Calculated properties

At the r²SCAN level, CaGeS2 (Pmc21) shows a largest phonon frequency in the Brillouin zone of 370 1/cm, a highest zone-center longitudinal optical phonon frequency of 370 1/cm, a mean phonon frequency of 184 1/cm, a Debye temperature from the mean phonon frequency of 354 K, a largest gap in the vibrational density of states (VDOS) of 21 1/cm and a zero-point energy of 34.3 meV/atom.
At the r2SCAN+U level, NiSeO2 (P1) shows a largest phonon frequency in the Brillouin zone of 823 1/cm, a highest zone-center longitudinal optical phonon frequency of 821 1/cm, a mean phonon frequency of 303 1/cm, a Debye temperature from the mean phonon frequency of 581 K, a largest gap in the vibrational density of states (VDOS) of 37 1/cm and a zero-point energy of 56.3 meV/atom.
At the r2SCAN+rVV10 level, C6H4Cl2N2NiS (Pmma) shows a largest phonon frequency in the Brillouin zone of 3228 1/cm, a mean phonon frequency of 879 1/cm, a Debye temperature from the mean phonon frequency of 1686 K, a largest gap in the vibrational density of states (VDOS) of 1545 1/cm, a zero-point energy of 163.5 meV/atom and an isochoric specific heat capacity (298 K) of 0.731 J/g·K.
According to r2SCAN+rVV10, Nb3Rb2Cl9 (C2/m) has a largest phonon frequency in the Brillouin zone of 359 1/cm, a mean phonon frequency of 181 1/cm, a Debye temperature from the mean phonon frequency of 346 K, a largest gap in the vibrational density of states (VDOS) of 11 1/cm, a zero-point energy of 33.6 meV/atom and an isochoric specific heat capacity (298 K) of 0.421 J/g·K.
According to r2SCAN+U, FeMg4O5 (P-1) has a largest phonon frequency in the Brillouin zone of 685 1/cm, a highest zone-center longitudinal optical phonon frequency of 685 1/cm, a mean phonon frequency of 375 1/cm, a Debye temperature from the mean phonon frequency of 720 K, a largest gap in the vibrational density of states (VDOS) of 0 1/cm and a zero-point energy of 69.8 meV/atom.
At the r²SCAN level, monoclinic Y2O3 (C2/m) shows a largest phonon frequency in the Brillouin zone of 644 1/cm, a highest zone-center longitudinal optical phonon frequency of 644 1/cm, a mean phonon frequency of 314 1/cm, a Debye temperature from the mean phonon frequency of 603 K, a largest gap in the vibrational density of states (VDOS) of 0 1/cm and a zero-point energy of 58.5 meV/atom. In experiments on Y2O3 (Ia-3), the Debye temperature is 460 K (approximate).
According to r²SCAN, orthorhombic RbClO4 has a largest phonon frequency in the Brillouin zone of 1194 1/cm, a highest zone-center longitudinal optical phonon frequency of 1194 1/cm, a mean phonon frequency of 436 1/cm, a Debye temperature from the mean phonon frequency of 836 K, a largest gap in the vibrational density of states (VDOS) of 314 1/cm and a zero-point energy of 81.1 meV/atom.
At the r²SCAN level, orthorhombic-I ZrO2 (Pbca) shows a largest phonon frequency in the Brillouin zone of 787 1/cm, a mean phonon frequency of 374 1/cm, a Debye temperature from the mean phonon frequency of 718 K, a largest gap in the vibrational density of states (VDOS) of 0 1/cm, a zero-point energy of 69.6 meV/atom and an isochoric specific heat capacity (298 K) of 0.457 J/g·K.
According to r2SCAN+U, K2NiF4-type MnRb2F4 has a largest phonon frequency in the Brillouin zone of 473 1/cm, a highest zone-center longitudinal optical phonon frequency of 444 1/cm, a mean phonon frequency of 179 1/cm, a Debye temperature from the mean phonon frequency of 343 K, a largest gap in the vibrational density of states (VDOS) of 0 1/cm and a zero-point energy of 33.2 meV/atom.
At the r2SCAN+U level, Ba3MnHf2O9 (P-3m1) shows a largest phonon frequency in the Brillouin zone of 796 1/cm, a highest zone-center longitudinal optical phonon frequency of 796 1/cm, a mean phonon frequency of 303 1/cm, a Debye temperature from the mean phonon frequency of 582 K, a largest gap in the vibrational density of states (VDOS) of 77 1/cm and a zero-point energy of 56.4 meV/atom.
According to r2SCAN+U, VFeF6 (R-3) has a largest phonon frequency in the Brillouin zone of 631 1/cm, a mean phonon frequency of 297 1/cm, a Debye temperature from the mean phonon frequency of 569 K, a largest gap in the vibrational density of states (VDOS) of 35 1/cm, a zero-point energy of 55.2 meV/atom and an isochoric specific heat capacity (298 K) of 0.747 J/g·K.
At the r2SCAN+U level, MnSr3Sb2O9 (P-3m1) (remark: has imaginary modes; may be too low, without LO-TO splitting) shows a largest phonon frequency in the Brillouin zone of 759 1/cm.
According to r²SCAN, Ni16V6Si7 G-phase has a largest phonon frequency in the Brillouin zone of 493 1/cm, a mean phonon frequency of 241 1/cm, a Debye temperature from the mean phonon frequency of 463 K, a largest gap in the vibrational density of states (VDOS) of 66 1/cm, a zero-point energy of 44.9 meV/atom and an isochoric specific heat capacity (298 K) of 0.443 J/g·K.
According to r²SCAN, Mg3TeO6 (R-3) has a largest phonon frequency in the Brillouin zone of 802 1/cm, a highest zone-center longitudinal optical phonon frequency of 802 1/cm, a mean phonon frequency of 405 1/cm, a Debye temperature from the mean phonon frequency of 777 K, a largest gap in the vibrational density of states (VDOS) of 84 1/cm and a zero-point energy of 75.3 meV/atom. Experiment gives it a Debye temperature of 320 K.
According to r²SCAN, Ba3ZrIr2O9 (P63/mmc) (remark: may be too low, without LO-TO splitting) has a largest phonon frequency in the Brillouin zone of 787 1/cm.
At the r2SCAN+U level, Na2Co(SeO4)2·2H2O (P-1) shows a largest phonon frequency in the Brillouin zone of 3478 1/cm, a highest zone-center longitudinal optical phonon frequency of 3478 1/cm, a mean phonon frequency of 652 1/cm, a Debye temperature from the mean phonon frequency of 1250 K, a largest gap in the vibrational density of states (VDOS) of 1544 1/cm and a zero-point energy of 121.2 meV/atom.
At the r²SCAN level, Mo2InBi3O12 (C2/c) shows a largest phonon frequency in the Brillouin zone of 914 1/cm, a highest zone-center longitudinal optical phonon frequency of 914 1/cm, a mean phonon frequency of 329 1/cm, a Debye temperature from the mean phonon frequency of 630 K, a largest gap in the vibrational density of states (VDOS) of 79 1/cm and a zero-point energy of 61.1 meV/atom.
At the r²SCAN level, CsIO3 (R3m) shows a largest phonon frequency in the Brillouin zone of 806 1/cm, a highest zone-center longitudinal optical phonon frequency of 806 1/cm, a mean phonon frequency of 273 1/cm, a Debye temperature from the mean phonon frequency of 524 K, a largest gap in the vibrational density of states (VDOS) of 362 1/cm and a zero-point energy of 50.8 meV/atom.
At the r2SCAN+U level, NiMg14SrO16 (P4/mmm) shows a largest phonon frequency in the Brillouin zone of 813 1/cm, a highest zone-center longitudinal optical phonon frequency of 759 1/cm, a mean phonon frequency of 365 1/cm, a Debye temperature from the mean phonon frequency of 699 K, a largest gap in the vibrational density of states (VDOS) of 0 1/cm and a zero-point energy of 67.8 meV/atom.
At the r²SCAN level, V3LaO9 (P21/m) shows a largest phonon frequency in the Brillouin zone of 1031 1/cm, a highest zone-center longitudinal optical phonon frequency of 1031 1/cm, a mean phonon frequency of 402 1/cm, a Debye temperature from the mean phonon frequency of 770 K, a largest gap in the vibrational density of states (VDOS) of 62 1/cm and a zero-point energy of 74.7 meV/atom.
At the r2SCAN+U level, TiZrF6 (R-3m) shows a largest phonon frequency in the Brillouin zone of 631 1/cm, a highest zone-center longitudinal optical phonon frequency of 631 1/cm, a mean phonon frequency of 260 1/cm, a Debye temperature from the mean phonon frequency of 498 K, a largest gap in the vibrational density of states (VDOS) of 96 1/cm and a zero-point energy of 48.3 meV/atom.
According to r²SCAN, RhCa2SrO5 (Immm) (remark: has imaginary modes; may be too low, without LO-TO splitting) has a largest phonon frequency in the Brillouin zone of 918 1/cm.
At the r2SCAN+rVV10 level, SnP2O6F2 (P-3) shows a largest phonon frequency in the Brillouin zone of 1249 1/cm, a highest zone-center longitudinal optical phonon frequency of 1249 1/cm, a mean phonon frequency of 500 1/cm, a Debye temperature from the mean phonon frequency of 958 K, a largest gap in the vibrational density of states (VDOS) of 274 1/cm and a zero-point energy of 92.9 meV/atom.
At the r²SCAN level, In3Ho (Pm-3m) shows a largest phonon frequency in the Brillouin zone of 149 1/cm, a mean phonon frequency of 95 1/cm, a Debye temperature from the mean phonon frequency of 182 K, a largest gap in the vibrational density of states (VDOS) of 0 1/cm, a zero-point energy of 17.7 meV/atom and an isochoric specific heat capacity (298 K) of 0.192 J/g·K.